DFT results

When YMg2Pd2 (I4/mmm) is calculated with r2SCAN, the formation energy is -0.63 eV/atom.
When C$_{12}$H$_{12}$N$_2$ (P$\bar{1}$, triclinic) is calculated with r²SCAN+rVV10, the formation energy is -0.03 eV/atom.
When Ba$_2$NaKBr$_6$ (R3, rhombohedral) is calculated with r²SCAN+D3(BJ) (remark: doubtful: it includes the strain energy of another functional's geometry), the formation energy is -2.40 eV/atom.
When Au2ZnGeS4 (Pmn21) is calculated with PET-OMAD-S (machine-learned potential), the formation energy is -0.25 eV/atom.
We ran r2SCAN on Mg2CdHg2Te5 (C222) and found that its formation energy is -0.61 eV/atom.
We ran SevenNet-0 (machine-learned potential) on MoSTe (P$\bar{6}$m2, hexagonal) (remark: doubtful: it includes the strain energy of another functional's geometry) and found that its formation energy is -0.55 eV/atom.
When Hg3Tl (Pm-3m) is calculated with r2SCAN, the formation energy is -0.04 eV/atom.
We ran r2SCAN on Ir$_3$CoTi$_4$La$_2$ (Amm2, orthorhombic) and found that its formation energy is -0.69 eV/atom.
We ran r2SCAN on Sc$_3$Sb$_2$ (Pnma, orthorhombic) and found that its formation energy is -0.96 eV/atom.
When MgGeO3 (phase not stated) is measured, the formation enthalpy is -1208.3 kJ/mol (298 K). We ran r2SCAN on MgGeO3 (Pbca) and found that its formation energy is -2.35 eV/atom.
When In$_2$Ag$_8$Mg (C2/m, monoclinic) is calculated with PBEsol, the formation energy is -0.10 eV/atom.
When AlNb$_3$B$_8$ (P6/mmm, hexagonal) is calculated with r2SCAN, the formation energy is -0.57 eV/atom.
We ran rev-vdW-DF2 on GaAl$_3$La$_4$ (C2/m, monoclinic) and found that its formation energy is -0.45 eV/atom.
When BaPtAl2 (R3m) is calculated with PET-OMat-S (machine-learned potential), the formation energy is -0.70 eV/atom.
When Ir$_2$CaSiGe (I4mm, tetragonal) is calculated with PET-OMAD-S (machine-learned potential), the formation energy is -0.82 eV/atom.
We ran r²SCAN+rVV10 on C$_{15}$H$_{13}$Cl$_2$CoN$_5$S (P$\bar{1}$, triclinic) and found that its formation energy is -0.01 eV/atom.
We ran r²SCAN+rVV10 on HfAgCsBr$_6$ (P$\bar{3}$1c, trigonal) and found that its formation energy is -1.42 eV/atom.
We ran PET-OMAD-S (machine-learned potential) on Ti4W5 (P-3m1) and found that its formation energy is 0.01 eV/atom.
When Ga$_5$In$_4$ (I4/mmm, tetragonal) is calculated with r2SCAN, the formation energy is 0.10 eV/atom.
We ran r2SCAN on AlZn$_2$Ti (P4/mmm, tetragonal) and found that its formation energy is -0.36 eV/atom.
When W$_2$V (I4/mmm, tetragonal) is calculated with r2SCAN, the formation energy is -0.10 eV/atom.
We ran r²SCANh on Be15In2Ge15N32 (P1) and found that its formation energy is -0.69 eV/atom.
When Mg3VS4 (P63/mmc) is calculated with r²SCAN+rVV10, the formation energy is -1.59 eV/atom.
We ran r²SCAN+rVV10 on Mg$_2$OCN$_2$ (P$\bar{4}$m2, tetragonal) and found that its formation energy is -1.38 eV/atom.
We ran PBEsol on Al$_4$Co$_5$Cr (P4/mmm, tetragonal) and found that its formation energy is -0.45 eV/atom.
We ran PBEsol on CuScOTe (R$\bar{3}$m, rhombohedral) and found that its formation energy is -1.64 eV/atom.
When Sc$_8$Te$_7$Se$_5$ (Pm, monoclinic) is calculated with AM05 (remark: doubtful: it includes the strain energy of another functional's geometry), the formation energy is -1.35 eV/atom.
We ran r²SCAN+rVV10 on Cu2SiTe3 (Fdd2) and found that its formation energy is -0.09 eV/atom.
When La$_2$PAs (P4/mmm, tetragonal) is calculated with PBEsol, the formation energy is -1.54 eV/atom.
We ran r²SCAN+rVV10 on SnZn$_3$Se$_5$ (Pmma, orthorhombic) and found that its formation energy is -0.58 eV/atom.
We ran r2SCAN on Cs2NpF6 (P-3m1) and found that its formation energy is -3.62 eV/atom.
When NiAg$_4$Te$_4$ (P$\bar{1}$, triclinic) is calculated with r²SCAN+rVV10, the formation energy is -0.09 eV/atom.